Calculated properties

Crystal & Symmetry & Functional & Remark & Result & experiment \\
\hline
tetragonal K4 O10 P2 U1 & P4$_{2}$/nmc & DFT-r2SCAN & - & crystal density 3.63 g/cm³; E$_{hull}$ (compound itself excluded from the hull) -42 meV/atom; atomisation energy per atom 5.29 eV/atom & - \\
monoclinic S2 Sc2 Se1 & C2/m & DFT-r2SCAN & - & crystal density 3.46 g/cm³; E$_{hull}$ (compound itself excluded from the hull) 29 meV/atom; atomisation energy per atom 5.39 eV/atom & - \\
trigonal Bi3 Lu1 O6 & P31c & DFT-r2SCAN & - & crystal density 9.89 g/cm³; E$_{hull}$ (compound itself excluded from the hull) 200 meV/atom; atomisation energy per atom 4.55 eV/atom & - \\
tetragonal Be2 Ca1 N2 & P4/mbm & DFT-r2SCAN & - & crystal density 2.66 g/cm³; E$_{hull}$ (compound itself excluded from the hull) 43 meV/atom; atomisation energy per atom 5.08 eV/atom & - \\
orthorhombic Cd6 Li1 Sc5 & Immm & DFT-r2SCAN & - & crystal density 5.89 g/cm³; E$_{hull}$ (compound itself excluded from the hull) 11 meV/atom; atomisation energy per atom 2.65 eV/atom; DOS at E$_{F}$ 0.72 per eV per atom & - \\
tetragonal Ca2 Cu1 Ni3 Sb4 & P$\bar{4}$m2 & DFT-r2SCAN & - & crystal density 6.68 g/cm³ & - \\
amorphous silicon magnesium oxynitride (Si$_{0.91}$Mg$_{0.09}$O$_{0.588}$N$_{0.882}$) & - & r2SCAN+rVV10 & a learned potential made the glass & volumetric mass density 2.83 g/cm³ & - \\
SbOCl & I41/a & r2SCAN+rVV10 & - & crystal density 3.07 g/cm³; E$_{hull}$ (compound itself excluded from the hull) 104 meV/atom; atomisation energy per atom 3.55 eV/atom & SbOCl (P21/c): density = 4.36 g/cm³ (single crystal, X-ray density from cell, X-ray diffraction) \\